| Compound | Space group | Case | Theory | ΔE_f [eV] |
|---|---|---|---|---|
| Rh | Fm-3m | neutral hydrogen interstitial (H_i), pure-element reservoirs, 27-atom supercell | GGA-PBEsol | 0.10 |
| hexagonal tungsten bronze-type AlF3 | - | neutral fluorine vacancy (V_F), Wyckoff 4c, x = 0, y = 0.03, z = 0.25, fluorine-rich | r²SCAN | 7.26 |
| In3GaAs4 | P-4m2 | neutral As interstitial, 32-atom cell, from the pure elements | GGA-PBEsol | 2.42 |
| beta-TeO2 | Pbca | neutral tellurium vacancy (V_Te), Te-rich limit | r²SCAN+rVV10 | 5.54 |